Q: What does r²SCAN give for Y2Cu2Zn (Immm)?
A: The unit-cell volume is 195.4 Å³, the number of formula units Z is 2 and the volume per atom is 19.54 Å³.

Q: What does PBEsol give for Ru₄Y₂BCP₂ (C2/m)?
A: The unit-cell volume (20 atoms) is 289.7 Å³.

Q: What does r²SCAN give for AuLuOS (Cmme)?
A: The unit-cell volume (16 atoms) is 274.0 Å³.

Task: estimate the r²SCAN result for FeYGe₂ (P2₁/m).
Answer: unit-cell volume (Z = 2) 146.2 Å³

Q: What does r²SCAN+rVV10 give for ThLaN₂Br (C2/m)?
A: The unit-cell volume (20 atoms) is 434.2 Å³.

Task: estimate the r²SCAN result for AcBN₂ (P1̄).
Answer: unit-cell volume (Z = 6) 335.0 Å³

Q: What does r²SCAN+SOC give for Cu₃ZnMg₄ (P4/mmm)?
A: The unit-cell volume is 125.3 Å³ and the number of formula units Z is 1.

Q: What does r²SCAN give for IrBiAc₂O₈ (P1̄)?
A: The unit-cell volume is 196.0 Å³, the number of atoms in the cell is 12 and the volume per atom is 16.33 Å³.

Q: What does r²SCAN+D3(BJ) give for C₁₄H₁₄N₄O₄ (P1̄)?
A: The unit-cell volume is 329.3 Å³ and the number of formula units Z is 1.

Q: What does PBEsol give for Zn₃MgO₄ (Cmmm)?
A: The unit-cell volume is 154.5 Å³ and the number of formula units Z is 2.

Task: estimate the r²SCAN+rVV10 result for ordered SnI₁.₅Br₀.₅ (P3̄m1).
Answer: unit-cell volume (12 atoms) 471.0 Å³ and volume per atom 39.25 Å³

Q: What does r²SCAN+D3(BJ)-ATM give for VZr2 (P6/mmm)?
A: The unit-cell volume (Z = 1) is 58.56 Å³ and the volume per atom is 19.52 Å³.

Q: What does vdW-DF-cx give for BaSrPtZn (R3m)?
A: The unit-cell volume (hexagonal axes) is 405.1 Å³ and the number of atoms in the cell is 12.

Task: estimate the PBEsol+D3 result for ordered AlSe₀.₇₅S₀.₂₅ (R3m).
Answer: unit-cell volume (hexagonal axes) 569.5 Å³ and number of atoms in the cell 24

Q: What does r²SCAN+rVV10 give for C₁₂H₁₈F₄O₆ (P2₁2₁2)?
A: The unit-cell volume is 706.4 Å³ and the number of atoms in the cell is 80.

Q: What does optB86b-vdW give for B₄P₂AsSb (P4̄m2)?
A: The unit-cell volume is 109.9 Å³ and the number of atoms in the cell is 8.